Q: What does DFT-r2SCAN give for the (100) facet of C38-type AlMnGe?
A: The surface energy σ is 1.30 J m-2.